formula & space group & theory & remark & result \\
\hline
SrAuSi & No. 119 & HSE12s & - & unit cell volume (12 atoms) 295.8 Å³; volume per atom 24.65 Å³ \\
Re$_{4}$Os$_{4}$Ge$_{3}$Si$_{10}$ & No. 15 & r²SCAN & - & unit cell volume (Z = 4) 1190 Å³; volume per atom 14.17 Å³ \\
UCoSi2 & Cmcm & r²SCAN & - & unit cell volume (16 atoms) 256.8 Å³ \\
PtI$_{2}$ & No. 148 & r²SCAN+rVV10 & - & unit cell volume (hexagonal axes, 27 atoms) 1003 Å³ \\
FePt$_{2}$ & No. 12 & BEEF-vdW & - & unit cell volume (6 atoms) 88.80 Å³; volume per atom 14.80 Å³ \\
Ti2Ga2N & P-3m1 & r²SCAN & - & unit cell volume 67.90 Å³; number of atoms in the cell 5 \\
PbB$_{4}$O$_{7}$ & No. 31 & vdW-DF3-opt2 & - & unit cell volume 206.4 Å³; number of atoms in the cell 24; volume per atom 8.600 Å³ \\
Rh$_{2}$ZnPdBi$_{8}$ & No. 69 & PBEsol & - & unit cell volume (48 atoms) 1219 Å³ \\
Cs$_{2}$Cd$_{2}$Br$_{3}$F$_{3}$ & No. 166 & PBEsol & - & unit cell volume (hexagonal axes, 30 atoms) 751.9 Å³; volume per atom 25.06 Å³ \\
RbAgTcCl$_{6}$ & No. 163 & r²SCAN+rVV10 & - & unit cell volume 535.0 Å³; number of atoms in the cell 18 \\
Cd$_{2}$Zn$_{3}$Te$_{5}$ & No. 119 & PBEsol & - & unit cell volume 606.2 Å³; number of formula units Z 2; volume per atom 30.31 Å³ \\
LiTaO3 & P-1 & r²SCAN+D3(BJ) & - & unit cell volume 120.3 Å³; number of atoms in the cell 10 \\
TaRuCoGa & No. 216 & LDA & - & unit cell volume 213.0 Å³; number of formula units Z 4 \\
SnSi$_{2}$Ge$_{3}$ & No. 21 & PBEsol & - & unit cell volume 565.0 Å³; number of formula units Z 4 \\
GeHfO4 & P-6m2 & SevenNet-0 (machine-learned potential) & - & unit cell volume (Z = 2) 307.6 Å³; volume per atom 25.64 Å³ \\
GaAl$_{2}$As$_{3}$ & No. 156 & GFN1-xTB (tight binding) & - & unit cell volume 269.0 Å³; number of formula units Z 2 \\
In$_{6}$NP$_{3}$As$_{2}$ & No. 6 & PBEsol & - & unit cell volume (12 atoms) 291.7 Å³ \\
monoclinic InSe & C2/m & r²SCAN+D3(BJ)-ATM & doubtful: it relaxed to a cell whose proportions differ from the given one's by over 8% & unit cell volume (Z = 4) 217.3 Å³ \\
PbLu$_{3}$V$_{4}$O$_{16}$ & No. 82 & r²SCAN & - & unit cell volume (96 atoms) 1253 Å³ \\
TiNb$_{4}$C$_{4}$ & No. 87 & r²SCAN & - & unit cell volume 220.9 Å³; number of formula units Z 2 \\
BiSbF & No. 1 & r²SCAN+rVV10 & - & unit cell volume (75 atoms) 1830 Å³ \\
NbTi3Si2Ge2 & Pmmm & LDA & - & unit cell volume (8 atoms) 119.6 Å³ \\
MgFeSiO4 & Imma & r²SCAN+U & - & unit cell volume (28 atoms) 272.2 Å³ \\
CuMgF$_{5}$ & No. 71 & r²SCAN & - & unit cell volume 168.3 Å³; number of formula units Z 2 \\
tetragonal Mn$_{2}$B & No. 140 & rVV10 & - & unit cell volume 107.3 Å³; number of atoms in the cell 12 \\
A-Nd$_{2}$O$_{3}$ & - & r²SCAN & - & unit cell volume (Z = 1) 77.45 Å³; volume per atom 15.49 Å³ \\
ReOsB$_{4}$ & No. 51 & r²SCAN & - & unit cell volume (Z = 2) 108.2 Å³ \\
ScGaN$_{2}$ & No. 99 & HSE06 & - & unit cell volume 125.1 Å³; number of atoms in the cell 12 \\
LaCuPb & P63/mmc & PET-OMat-S (machine-learned potential) & - & unit cell volume 154.9 Å³; number of atoms in the cell 6 \\
V$_{3}$GaC & No. 221 & PBEsol & - & unit cell volume (Z = 1) 61.09 Å³; volume per atom 12.22 Å³ \\
Ba$_{3}$ReH$_{7}$ & No. 194 & PBE & - & unit cell volume 414.7 Å³; number of formula units Z 2 \\
Hf3ZrIr4Sn4 & Pm & PBEsol & - & unit cell volume (12 atoms) 227.5 Å³ \\